HgVSbCl6 (space group P312, no. 149)
functional: r2SCAN+U+rVV10 shifted to the HSE06 gap
refractive index perpendicular to the c axis at 589 nm: 1.83
real part of the refractive index for E ∥ c at 589 nm: 1.82

ZnMn3O10 (space group P1, no. 1)
functional: r2SCAN+U+rVV10 shifted to the HSE06 gap
refractive index at 589 nm normal to the ab plane: 1.90

RbHg2BSe4 (space group I222, no. 23)
functional: r2SCAN+rVV10 shifted to the HSE06 gap
refractive index for 589 nm light polarised parallel to the a-axis: 3.34
refractive index n_b at 589 nm: 2.87
real part of the refractive index for E ∥ c at 589 nm: 2.53

C6H9O9P3 (space group P-1, no. 2)
functional: r2SCAN+rVV10 shifted to the HSE06 gap
RI at 589 nm (vibration direction 9° from a): 1.57
n(589 nm) at 31° from the b axis: 1.78
n (λ = 589 nm, E at 52° to c): 1.80

zircon-type ytterbium arsenate
functional: r2SCAN shifted to the HSE06 gap
refractive index perpendicular to the c axis at 589 nm: 1.71
real part of the refractive index for E ∥ c at 589 nm: 1.80

V2Co2GaSb (space group I-42d, no. 122)
functional: r2SCAN shifted to the HSE06 gap
refractive index perpendicular to the c axis at 589 nm: 8.78
real part of the refractive index for E ∥ c at 589 nm: 8.32

LiCdCl3 (space group P21/m, no. 11)
functional: r2SCAN+rVV10 shifted to the HSE06 gap
RI at 589 nm (vibration direction 21° from a): 1.80
refractive index n_b at 589 nm: 1.83
n (λ = 589 nm, E at 29° to c): 1.83

RbMgRuCl6 (space group P312, no. 149)
functional: r2SCAN+rVV10 shifted to the HSE06 gap
refractive index perpendicular to the c axis at 589 nm: 1.86
real part of the refractive index for E ∥ c at 589 nm: 1.79